DFT results

| Formula | Symmetry | Theory | Result |
|---|---|---|---|
| WReTe4 | Pm | PBE+D3(BJ) | unit-cell volume 294.1 Å³; number of atoms in the cell 12; volume per atom 24.51 Å³ |
| Cd3 Hg3 S1 Se2 Te3 | Cm, No. 8 | DFT (PBEsol) | unit-cell volume (24 atoms) 738.3 Å³ |